When electrons in KNa2BN2 [I4/mmm] is calculated with r2SCAN + SOC, the Seebeck coefficient at 900 K and a carrier concentration of 1e+18 cm⁻³ is -534 μV/K, the Seebeck coefficient at 900 K and a carrier concentration of 1e+19 cm⁻³ is -337 μV/K and the Seebeck coefficient at 900 K and a carrier concentration of 1e+20 cm⁻³ is -155 μV/K.
When Ca$_{2}$MgAu$_{3}$ [P$\bar{3}$m1, #164] is calculated with r²SCAN, the ε$_{2}$^inter(0.5 eV) is 125, the ε$_{2}$^inter(0.75 eV) is 54, the ε$_{2}$^inter(1 eV) is 26, the ε$_{2}$^inter(1.25 eV) is 14, the ε$_{2}$^inter(1.5 eV) is 10 and the ε$_{2}$^inter(2 eV) is 8.3.
When TiSi$_{2}$(111) (Fddd) deposited on monoclinic SrNb$_{2}$O$_{6}$(011) is calculated with r2SCAN+rVV10 with HSE06 band edges (remark: this method failed a lab check: a barrier's change between two metals on one substrate), the Schottky barrier height for electrons is 0.52 eV and the Schottky barrier height for holes is 3.99 eV.
When Cs$_{6}$Ni$_{5}$F$_{16}$ [Cmce, #64] is calculated with r2SCAN+U, the atomic volume is 17.9 Å³/atom.
When V$_{3}$Al [P4/mmm, #123] ((100) biaxial strain, ε = -0.8%) is calculated with LDA, the density of states N(E) averaged over approximately E$_{F}$ ± 0.2 eV is 0.773 states/eV per atom and the mean magnitude of the group velocity on the Fermi surface is 2.676 10⁵ m/s.
When RhCuAl$_{6}$ [Fm$\bar{3}$m, #225] is calculated with PET-OMAD-S (machine-learned potential), the lowest optical phonon frequency at Γ (imaginary shown as negative) is 93.38 cm-1.
When La$_{2}$Pd$_{2}$Ag [P4/mbm, #127] is calculated with r²SCAN, the G is 20.7 GPa, the Young's modulus E is 56.7 GPa, the transverse contraction ratio is 0.37, the ρ is 8.21 g/cm³, the inverse volume compressibility is 72.4 GPa and the universal elastic anisotropy (A$_{U}$) is 0.44.
When a VSi$_{3}$ electrode on HfO$_{2}$ is calculated with r2SCAN with HSE06 band edges (remark: a learned potential made the glass; doubtful), the Schottky barrier height for holes is 3.86 eV.
When thortveitite-type Cd$_{2}$V$_{2}$O$_{7}$ (evaluated at temperature T = 300 K) is calculated with r²SCAN, the κ$_{lat}$ is 2.6 W/(m K), the phonon thermal conductivity of the isotopically pure crystal is 2.6 W/(m K), the κ$_{ph}$ with boundary scattering for 100 nm grains is 2.1 W/(m K), the lattice thermal diffusivity is 1.2 mm²/s, the volumetric heat capacity at constant volume is 2.24 MJ/(m³ K) and the heat-capacity-weighted anharmonic phonon linewidth as a percentage of frequency is 5.0.
When Sr2CaRhO6 [P21/c] is calculated with r²SCAN, the ΔE$_{hull}$ is 0.0 meV/atom, the atomization energy per atom is 5.05 eV/atom and the ρ is 5.04 g/cm³.
We ran r2SCAN+rVV10 on 2H-AuAlO$_{2}$ [P6$_{3}$/mmc, #194] and found that its total magnetic moment per atom is 0.00 μB/atom.
When Mg$_{3}$Pd$_{3}$Al [R$\bar{3}$m, #166] is calculated with r²SCAN, the Bader volume averaged over Mg sites is 6.2 Å^3, the Bader volume averaged over Pd sites is 29.6 Å^3 and the Bader volume averaged over Al sites is 12.2 Å^3.
When antiperovskite Ce3AlN [Pm-3m] is calculated with r²SCAN, the atomic volume is 24.0 Å³/atom.
When the (010) surface of Gd2Ge2O7 [C2/m] (ending in Gd over 2 O, from the bulk band edges) is calculated with r²SCAN, the surface ionisation energy is 5.66 eV.
We ran r2SCAN+rVV10 on NaLiHgBr$_{4}$ [Imma, #74] and found that its ΔE$_{hull}$ is 34 meV/atom, its atomization energy per atom is 2.55 eV/atom, its ρ is 4.72 g/cm³ and its formation energy per atom including spin-orbit coupling is -1.205 eV/atom.
When HfRhAuZn [I$\bar{4}$m2, #119] is calculated with r²SCAN, the ε$_{2}$^inter(3 eV) is 17 and the ε$_{2}$^inter(5 eV) is 12.
When Ti$_{3}$WGa$_{2}$ [P4/mmm, #123] is calculated with r²SCAN, the mean net atomic charge of Ti from Bader analysis is 1.13 e, the mean net atomic charge of W from Bader analysis is -1.27 e and the mean net atomic charge of Ga from Bader analysis is -1.06 e.
We ran HSE06 on TlCeIn2I6 [R3] and found that its calculated direct gap E$_{g}$^dir is 3.16 eV.
We ran PBEsol on Sr$_{2}$CoB$_{2}$O$_{6}$ [C2/m, #12] ((001) biaxial strain, ε$_{∥}$ = +3%, ε$_{⊥}$ = 0) and found that its total magnetic moment per atom is 0.27 μB/atom.
We ran r²SCAN on TiNbIn [C2/m] and found that its perceptual lightness L* is 78, its CIELAB a* is -2, its CIELAB b* is 1 and its C* (CIELAB color) is 2.
We ran r2SCAN+U+rVV10 on Mn$_{2}$Ti$_{2}$O$_{5}$Br$_{2}$ [I4/mmm, #139] and found that its E(VB) − E(VB−1) in the spin channel of the valence-band maximum is 0.00 eV.
We ran r²SCAN on ordered Ba$_{0.5}$Sr$_{0.5}$ZnIn [P$\bar{3}$m1, #164] and found that its DOS(E$_{F}$) is 0.37 per eV per atom.
When MgIr$_{2}$Zn$_{6}$ [R$\bar{3}$m, #166] is calculated with r²SCAN, the Re(ε) at 633 nm is 1.0 and the optical dielectric constant (imaginary part, 633 nm) is 16.
When C$_{17}$H$_{16}$O [P2$_{1}$, #4] is calculated with r2SCAN+rVV10, the energy separation between the two highest valence bands is 0.00 eV.